Computed values

CaO6Pd3Sr2 (space group Fmmm) by r2SCAN meta-GGA → volume of the conventional unit cell 1407 Å³, number of atoms in the cell 96
In2N5Sc3 (space group C2/m) by mBEEF → unit cell volume 240.0 Å³, number of formula units Z 2